DFT results

With r²SCAN, we obtain for Ca substituting for Y (17-fold site) in YSi3 in I4/mmm (1 in 8) (remark: doubtful) a substitution energy of 0.61 eV.
With MACE-MPA-0 (machine-learned potential), we obtain for Sr2In3GaO8 in R-3m a formation energy of -2.12 eV/atom.
With HSE, we obtain for CaSn2S3 in P-3m1 a calculated least direct gap of 0.89 eV, a calculated band gap with spin-orbit coupling of 0.85 eV and a calculated least direct gap with spin-orbit coupling of 0.85 eV.
With r2SCAN+U, we obtain for CaCuNiF6 in P42nm a nearest neighbours (Cu–F) of 1.94 Å, a nearest neighbours (Ni–F) of 1.97 Å and a nearest neighbours (Ca–F) of 2.17 Å.
Calculations on Co2NiRh in I4/mmm with r²SCAN yield an interband ε2 (3 eV) of 15 and an interband ε2 (5 eV) of 5.2.
With r2SCAN+rVV10, we obtain for Sr2SnSe4 in Ama2 a volume of 30.1 Å³/atom.
Calculations on WMo2TiSe8 in P3m1 (uniaxial ε_[11-20] = +3.6%, ε⊥ = 0) with rVV10 yield a density of states within about 0.4 eV of the Fermi level of 0.200 states/eV per atom, an energy relative to the unstrained cell of 12.04 meV/atom and a uniaxial stress, positive in tension of 4.744 GPa.
Calculations on the Pt5Cu6Zn(001) surface in Immm (11.4 Å thick layer) with HSE yield a density of states within about 0.2 eV of the Fermi level of 0.360 states/eV per atom.